First-principles data

1. GdCo3Ga2 (space group P6/mmm): r²SCAN+DMFT at 600 K with a fixed double counting, paramagnetic, with an assumed rate for phonons (remark: with mostly assumed scattering) DMFT-calculated specific electrical resistance at 600 K 65.1 μΩ cm